Computed values

crystal & space group & method & result \\
\hline
CaPtN & P42/mmc & r2SCAN+rVV10 & mass per unit volume 8.32 g cm⁻³; energy above the lowest-energy combination of other phases 7 meV/atom; cohesive energy E$_{c}$ 5.23 eV atom⁻¹; density of states at the Fermi level 0.30 per eV per atom \\
hexagonal CrVC$_{2}$ & P6$_{3}$/mmc & DFT (r2SCAN) & mass per unit volume 6.05 g cm⁻³; cohesive energy E$_{c}$ 6.01 eV atom⁻¹; density of states at the Fermi level 0.496 per eV per atom \\
MgMnGe & P4/nmm & r2SCAN+rVV10 & mass per unit volume 4.85 g cm⁻³; energy above the lowest-energy combination of other phases -28 meV/atom; cohesive energy E$_{c}$ 3.42 eV atom⁻¹; density of states at the Fermi level 0.29 per eV per atom \\
hexagonal WScC$_{2}$ & P6$_{3}$/mmc & DFT (r2SCAN) & mass per unit volume 9.48 g cm⁻³; cohesive energy E$_{c}$ 7.26 eV atom⁻¹; density of states at the Fermi level 0.74 per eV per atom \\
rhombohedral V$_{2}$Nb$_{2}$SrO$_{11}$ & R$\bar{3}$m & DFT (r2SCAN) & mass per unit volume 3.82 g cm⁻³; energy above the lowest-energy combination of other phases 5 meV/atom; cohesive energy E$_{c}$ 6.32 eV atom⁻¹ \\
orthorhombic Co$_{2}$Y$_{3}$Ge$_{3}$ & Cmcm & DFT (r2SCAN) & mass per unit volume 6.54 g cm⁻³; energy above the lowest-energy combination of other phases 11 meV/atom; cohesive energy E$_{c}$ 4.91 eV atom⁻¹; density of states at the Fermi level 0.32 per eV per atom \\
tetragonal Rb$_{2}$KO$_{3}$N & I4cm & DFT (r2SCAN) & mass per unit volume 3.04 g cm⁻³; cohesive energy E$_{c}$ 3.28 eV atom⁻¹ \\
LaPdIn2 & Cmcm & DFT (r2SCAN) & mass per unit volume 8.26 g cm⁻³; energy above the lowest-energy combination of other phases -2 meV/atom; cohesive energy E$_{c}$ 3.98 eV atom⁻¹; density of states at the Fermi level 0.77 per eV per atom \\
cubic K$_{2}$CsSb & - & r2SCAN+rVV10 & mass per unit volume 3.54 g cm⁻³; energy above the lowest-energy combination of other phases -33 meV/atom; cohesive energy E$_{c}$ 1.95 eV atom⁻¹ \\
orthorhombic CoMnRbH$_{6}$ & Imma & DFT (r2SCAN) & mass per unit volume 3.86 g cm⁻³; cohesive energy E$_{c}$ 2.65 eV atom⁻¹; density of states at the Fermi level 0.07 per eV per atom \\
orthorhombic ordered K$_{0.5}$Li$_{1.5}$Se & Pmn2$_{1}$ & r2SCAN+rVV10 & mass per unit volume 2.85 g cm⁻³; cohesive energy E$_{c}$ 3.18 eV atom⁻¹ \\
tetragonal VCuBaSe$_{4}$ & I$\bar{4}$ & r2SCAN+rVV10 & mass per unit volume 5.40 g cm⁻³; cohesive energy E$_{c}$ 4.32 eV atom⁻¹ \\